When YS2Br2 (space group P-1, no. 2) is calculated with r2SCAN+rVV10, the formation energy is -1.49 eV/atom. When TcAlGe (space group P4/mmm) is calculated with r²SCAN, the formation energy is -0.41 eV/atom. We ran r2SCAN+U on thallium indium plutonium bromide (Tl2InPuBr6) (space group P2_1/c, no. 14) and found that its formation energy is -1.34 eV/atom. When rock-salt yttrium nitride (space group Fm-3m, no. 225) is calculated with revTPSS, the formation energy is -1.82 eV/atom. In the lab, it shows a formation enthalpy of -299.2 kJ/mol (cubic, 298 K).